First-principles data

PBEsol predicts that Mg3Zn3S5Se (Cm) has a vt (polycrystal) of 2.670 km/s and a Debye temperature from elastic constants of 321.5 K. SevenNet-0 (machine-learned potential) gives Al4 Ca1 O8 Sr1 (Pm, No. 6) a vt (polycrystal) of 4.358 km/s and a Debye temperature from elastic constants of 647.8 K. MACE-MPA-0 (machine-learned potential) gives Co1 Ir3 Ti2 (Pmn21, No. 31) a vt (polycrystal) of 2.496 km/s and a Debye temperature from elastic constants of 344.9 K. PBEsol predicts that As5 Nb2 P3 Ta2 (P1, No. 1) has a vt (polycrystal) of 3.561 km/s and a Debye temperature from elastic constants of 456.8 K. PET-MAD-S 1.6+D3(BJ) (machine-learned potential) gives Ba1 Mg1 P2 Sr1 (Cm, No. 8) a vt (polycrystal) of 2.812 km/s and a Debye temperature from elastic constants of 304.2 K. SevenNet-0+D3(BJ) (machine-learned potential) predicts that Hf3ZrO8 (Cc) has a vt (polycrystal) of 2.832 km/s and a Debye temperature from elastic constants of 437.8 K. PET-OMat-S (machine-learned potential) predicts that Al1 Nb1 Ru2 (Pm-3m, No. 221) has a vt (polycrystal) of 3.400 km/s and a Debye temperature from elastic constants of 459.0 K. PBEsol gives Be1 S1 Se5 Zn5 (Pm, No. 6) a vt (polycrystal) of 2.518 km/s and a Debye temperature from elastic constants of 304.0 K.